DFT results

CoGeTe3 (R-3), at 600 K
functional: r2SCAN+rVV10
κ-weighted median phonon group velocity for transport along the least conductive direction: 1.3 km s⁻¹
median heat-carrier lifetime in the least thermally conductive direction: 55 ps

GeSiSe3 (C2/m, No. 12)
functional: r2SCAN+rVV10
rigidity modulus: 16.3 GPa
E-modulus: 40.3 GPa
Poisson ratio (ν): 0.24
mass density: 4.45 g/cc
bulk modulus: 20.5 GPa
universal anisotropy index A^U: 4.1

amorphous Ta0.39Nb0.31Hf0.18Ge0.12O2.35
functional: r2SCAN+rVV10
remark: a learned potential made the glass; this method failed its lab check; its conductivities tend to be low
AF thermal conductivity at 600 K: 0.770 W/m·K

Zr3Ru3Ge2Si (P-62m, No. 189)
functional: r²SCAN
orbital-resolved DOS at EF for Zr 4d (eV⁻¹ per Zr atom): 0.49
orbital-resolved DOS at EF for Ru 4d (eV⁻¹ per Ru atom): 0.52
orbital-resolved DOS at EF for Ge 4s (eV⁻¹ per Ge atom): 0.009
orbital-resolved DOS at EF for Ge 4p (eV⁻¹ per Ge atom): 0.17
orbital-resolved DOS at EF for Si 3p (eV⁻¹ per Si atom): 0.21